Simulation summary

Al2VHf (I4/mmm) by HISS -> density of states within about 0.2 eV of the Fermi energy 0.393 states/eV per atom, mean magnitude of the group velocity on the Fermi surface 5.349 10⁵ m/s
ordered Mg0.5Zn2.5Zr2 (P4/mmm) by DFT (r2SCAN) -> imaginary part of the interband dielectric function at 0.5 eV 50, imaginary part of the interband dielectric function at 0.75 eV 41, imaginary part of the interband dielectric function at 1 eV 34, imaginary part of the interband dielectric function at 1.25 eV 30, imaginary part of the interband dielectric function at 1.5 eV 30, imaginary part of the interband dielectric function at 2 eV 24
InCu2Sr2Si (P4mm) by DFT-PBEsol -> density of states within about 0.2 eV of the Fermi energy 0.514 states/eV per atom, Voigt–Reuss–Hill shear modulus 23.15 GPa, Young's modulus (Voigt–Reuss–Hill average) 59.59 GPa, C11 111.5 GPa, C12 16.85 GPa, C13 28.29 GPa
Pu3Ba4LiO12 (C2/m) by r²SCAN+U -> E above hull 0.0 meV/atom, mass per unit volume 7.59 g/cm3
Ga3Au2Ca2 (C2/m) by DFT (r2SCAN) -> elastic tensor component C44 40.3 GPa, elastic tensor component C55 22.5 GPa, elastic tensor component C66 31.8 GPa, elastic tensor component C15 0.8 GPa, elastic tensor component C25 -6.7 GPa, elastic tensor component C35 0.3 GPa
NiPr2BaO5 (Immm) by r²SCAN+U -> average QTAIM atomic volume of Ba 24.3 Å³, average QTAIM atomic volume of Pr 17.0 Å³, average QTAIM atomic volume of Ni 8.9 Å³, average QTAIM atomic volume of O 13.9 Å³
Ni2Zr3Y2 (C2/m) by DFT (r2SCAN) -> nearest-neighbour bond length d(Zr–Ni) 2.57 Å, nearest-neighbour bond length d(Y–Ni) 2.87 Å
Sn4IrRh3Sr2 (P-4m2) by DFT (r2SCAN) -> worst-axis resistivity scaling figure of merit ρ_0 × λ 54.4 ×10⁻¹⁶ Ω m²
Ca2MnN3 (P-1) by DFT (r2SCAN) -> E above hull 0.0 meV/atom, cohesive energy of the solid 4.61 eV/atom, mass per unit volume 3.66 g/cm3
MnH2P4O12 (P21/c) by r²SCAN+U -> ΔE_f -2.19 eV/atom
TaZrCGe (P-6m2), on the lattice of HfZrCGe by DFT-PBEsol -> ρ_ph(300 K) in the ab plane 39.92 μΩ cm, phonon-limited resistivity along the c axis at room temperature 118.9 μΩ cm, electron-phonon interaction constant lambda 0.938, conduction-electron mean free path at room temperature 2.907 nm
BaMo3Se3 (P63/m) by DFT (r2SCAN) (remark: metallic, and in good metals electrons carry most of the heat) -> bulk-to-shear modulus ratio 1.84, compressional wave velocity 3.88 km/s, transverse wave speed c_T 2.18 km/s, average sound velocity 2.42 km/s, T_Debye 255 K, glass limit of κ_lat 0.57 W m⁻¹ K⁻¹
Tl2Na2B10O17 (C2/c) by DFT (r2SCAN) -> elastic tensor component C11 61.2 GPa, elastic tensor component C12 -7.8 GPa, elastic tensor component C13 24.6 GPa, elastic tensor component C22 94.4 GPa, elastic tensor component C23 4.9 GPa, elastic tensor component C33 74.2 GPa
HgSiSe (Pmn21) by DFT-PBEsol -> minimum optical phonon frequency ω_min at the Γ point (imaginary modes negative) 33.76 cm-1
Mg2SrP2 (P-3m1), mobile holes (h⁺) by r²SCAN + spin-orbit coupling -> maximum PF/τ at room temperature 14 ×10¹⁰ W/(m K² s), maximum PF/τ at 600 K 38 ×10¹⁰ W/(m K² s), maximum PF/τ at 900 K 66 ×10¹⁰ W/(m K² s)
RbPaAs2O6 (R-3) by DFT (r2SCAN) -> E above hull 7 meV/atom, cohesive energy of the solid 5.30 eV/atom, mass per unit volume 5.17 g/cm3, formation energy with SOC -2.324 eV/atom